Simulation summary

We ran r²SCAN+U on SrMn(CO3)2 in No. 163 and found that its average volume per atom is 12.2 Å³ per atom.